Computed values

According to DFT (PBEsol), Zr6CoSe2 (P-62m) has a lowest zone-centre optic mode frequency (negative when imaginary) of 112.2 cm^-1, a basal-plane ρe-ph at 300 K of 98.35 μΩ cm, a phonon-limited resistivity along the c axis at 300 K of 17.97 μΩ cm, an electron-phonon coupling constant λ of 0.352 and a 300 K electron mean free path of 4.610 nm.